{"formula": "CrNi4", "sg": "I4/m, #87", "xc": "DFT-LDA", "volume of the unit cell (Z = 2) [Å³]": 101.1, "volume per atom [Å³]": 10.11}
{"formula": "BaYBi", "sg": "I4/mmm", "xc": "GGA-PBEsol", "volume of the unit cell (12 atoms) [Å³]": 431.4}
{"formula": "Mg2HgZn3Se6", "sg": "P3m1", "xc": "r²SCAN", "volume of the unit cell (Z = 1) [Å³]": 299.7, "volume per atom [Å³]": 24.98}
{"formula": "CaAgAs", "sg": "P63/mmc, #194", "xc": "PET-MAD-S 1.6 (machine-learned potential)", "volume of the unit cell (Z = 2) [Å³]": 134.4}
{"formula": "MgAcSnBr", "sg": "R-3m, #166", "xc": "r2SCAN+D3(BJ)", "volume of the unit cell (hexagonal axes) [Å³]": 787.0, "number of atoms in the cell": 24}
{"formula": "LaIr3GeSi", "sg": "P6/mmm", "xc": "GGA-PBEsol", "volume of the unit cell (Z = 2) [Å³]": 204.0, "volume per atom [Å³]": 17.00}
{"formula": "Cr3Fe", "sg": "Fm-3m, #225", "xc": "MEAM (force field)", "remark": "not the ground state", "volume of the unit cell (16 atoms) [Å³]": 190.4, "volume per atom [Å³]": 11.90}
{"formula": "Ba2ZrPdO6", "sg": "Fm-3m, #225", "xc": "MACE-MPA-0+D3(BJ) (machine-learned potential)", "volume of the unit cell (Z = 4) [Å³]": 562.9}